DFT results

Cs3Sc2Cl9 (R-3c) | r2SCAN+rVV10 | vibrational entropy at 50 K: 98 J/(mol K) | vibrational entropy at 100 K: 235 J/(mol K) | vibrational entropy at 200 K: 430 J/(mol K) | vibrational entropy at 298 K: 557 J/(mol K) | vibrational entropy at 600 K: 794 J/(mol K) | vibrational entropy at 1000 K: 972 J/(mol K)
Co4RhPt (Cmcm) | r2SCAN | energy above the convex hull: 41 meV per atom | atomisation energy per atom: 5.05 eV per atom | D(E_F): 0.71 per eV per atom | unrenormalised electronic heat capacity coefficient: 10.02 mJ/(mol K²) | ρ: 11.92 g/cm³ | heat of formation with spin-orbit effects included: -0.043 eV per atom